First-principles data

Compound & Symmetry & Case & Functional & Remark & Result \\
\hline
wurtzite aluminium nitride & - & p-type conduction & r²SCAN+SOC & - & S (900 K, doping 1e+18 cm⁻³) 745 μV/K; S (900 K, doping 1e+19 cm⁻³) 547 μV/K; S (900 K, doping 1e+20 cm⁻³) 353 μV/K; S (900 K, doping 1e+21 cm⁻³) 194 μV/K \\
Ag$_{9}$BS$_{6}$ & P1 & CB electrons & r²SCAN+SOC & The undoped crystal's own electrons and holes change the coefficient by 10 μV/K or more up to 10¹⁸ per cm³ at 900 K, and the second set's often at heavier doping and lower temperature too. Those values hang on the gap, and on giving electrons and holes the same relaxation time. r2SCAN usually makes a gap too narrow. HSE06 gives these bands a gap of 1.17 eV & S (900 K, doping 1e+18 cm⁻³) -309 μV/K; S (900 K, doping 1e+19 cm⁻³) -228 μV/K; S (900 K, doping 1e+20 cm⁻³) -88 μV/K \\
CuAu-ordered GaAlN2 & P-4m2 & electrons & r²SCAN+SOC & - & S (900 K, doping 1e+18 cm⁻³) -472 μV/K; S (900 K, doping 1e+19 cm⁻³) -279 μV/K; S (900 K, doping 1e+20 cm⁻³) -120 μV/K \\
Sr$_{3}$Al$_{4}$O$_{9}$ & P-1 & p-type conduction & HSE06+SOC & The holes are so heavy that they may hop rather than move in bands, which the calculation assumes & S (900 K, doping 1e+18 cm⁻³) 836 μV/K; S (900 K, doping 1e+19 cm⁻³) 638 μV/K; S (900 K, doping 1e+20 cm⁻³) 439 μV/K; S (900 K, doping 1e+21 cm⁻³) 240 μV/K \\
Ag$_{2}$BiScSe$_{4}$ & P2/m & CB electrons & HSE06+SOC & - & S (900 K, doping 1e+18 cm⁻³) -380 μV/K; S (900 K, doping 1e+19 cm⁻³) -452 μV/K; S (900 K, doping 1e+20 cm⁻³) -271 μV/K; S (900 K, doping 1e+21 cm⁻³) -106 μV/K \\
Ca$_{3}$LaRhO$_{6}$ & R-3c & p-type conduction & r²SCAN+SOC & - & S (900 K, doping 1e+18 cm⁻³) 806 μV/K; S (900 K, doping 1e+19 cm⁻³) 608 μV/K; S (900 K, doping 1e+20 cm⁻³) 409 μV/K; S (900 K, doping 1e+21 cm⁻³) 210 μV/K \\
Mg$_{2}$Sn$_{3}$O$_{8}$ & P6$_{3}$mc & CB electrons & HSE06+SOC & - & S (900 K, doping 1e+18 cm⁻³) -487 μV/K; S (900 K, doping 1e+19 cm⁻³) -292 μV/K; S (900 K, doping 1e+20 cm⁻³) -120 μV/K \\
Sr(ClO3)2 & Fdd2 & electrons & HSE06+SOC & - & S (900 K, doping 1e+18 cm⁻³) -780 μV/K; S (900 K, doping 1e+19 cm⁻³) -582 μV/K; S (900 K, doping 1e+20 cm⁻³) -384 μV/K; S (900 K, doping 1e+21 cm⁻³) -189 μV/K \\
ordered Hf$_{0.875}$Zr$_{0.125}$O$_{2}$ & P-1 & p-type conduction & HSE06 & - & S (900 K, doping 1e+18 cm⁻³) 771 μV/K; S (900 K, doping 1e+19 cm⁻³) 573 μV/K; S (900 K, doping 1e+20 cm⁻³) 375 μV/K; S (900 K, doping 1e+21 cm⁻³) 177 μV/K \\
BaCa4Se5 & C2/m & holes & r²SCAN+SOC & - & S (900 K, doping 1e+18 cm⁻³) 648 μV/K; S (900 K, doping 1e+19 cm⁻³) 450 μV/K; S (900 K, doping 1e+20 cm⁻³) 258 μV/K; S (900 K, doping 1e+21 cm⁻³) 99 μV/K \\
Sr$_{2}$TaN$_{3}$ & Cmc2$_{1}$ & p-type conduction & HSE06+SOC & - & S (900 K, doping 1e+18 cm⁻³) 825 μV/K; S (900 K, doping 1e+19 cm⁻³) 626 μV/K; S (900 K, doping 1e+20 cm⁻³) 428 μV/K; S (900 K, doping 1e+21 cm⁻³) 232 μV/K \\
huntite (CaMg$_{3}$(CO$_{3}$)$_{4}$) & - & CB electrons & r²SCAN+SOC & - & S (900 K, doping 1e+18 cm⁻³) -786 μV/K; S (900 K, doping 1e+19 cm⁻³) -588 μV/K; S (900 K, doping 1e+20 cm⁻³) -391 μV/K; S (900 K, doping 1e+21 cm⁻³) -204 μV/K \\